First-principles data

Compound & Symmetry & System & Theory & Site-averaged isomer shift δ$_{IS}$ (rel. to SmPd$_{3}$ source) [mm/s] \\
\hline
Gd2OS2 & P21/c & 155Gd Mössbauer spectrum & DFT-r2SCAN & 0.54 \\